Computed values

Task: estimate the r2SCAN result for Ca2MgAu3Zn4 (P-4m2).
Answer: Vzz(Ca) 2.12 ×10²¹ V/m², quadrupole asymmetry parameter for calcium 0.34, absolute value of eQV_zz/h at the calcium nucleus 2.09 MHz and highest Ca NQR frequency 0.443 MHz

Q: What does r²SCAN+rVV10 give for triclinic C15H13MnNO5 (#2)?
A: The Vzz(N) is 5.09 ×10²¹ V/m², the quadrupole asymmetry parameter for nitrogen is 0.29, the absolute value of eQV_zz/h at the nitrogen nucleus is 2.52 MHz and the highest N NQR frequency is 2.07 MHz.

Task: estimate the r2SCAN result for β-NaFeO2-type lithium gallium disulfide.
Answer: Vzz(Li) 0.032 ×10²¹ V/m², quadrupole asymmetry parameter for lithium 0.59, absolute value of eQV_zz/h at the lithium nucleus 0.031 MHz, highest Li NQR frequency 0.017 MHz, Vzz(Ga) -0.52 ×10²¹ V/m² and quadrupole asymmetry parameter for gallium 0.30

Task: estimate the r2SCAN result for rhombohedral Zr2Be17 (#166).
Answer: Vzz(Zr) -1.69 ×10²¹ V/m², quadrupole asymmetry parameter for zirconium 0.00, absolute value of eQV_zz/h at the zirconium nucleus 7.19 MHz and highest Zr NQR frequency 2.16 MHz